Simulation summary

[DFT-r2SCAN] Ca2InN (calcium indium nitride) (#63), (001) facet (remark: on (001), next to Ca, In and N, at a higher saddle than the lowest, with the bond at 1.79 Å): r²SCAN transition state energy for dissociative chemisorption of N2 = 1.957 eV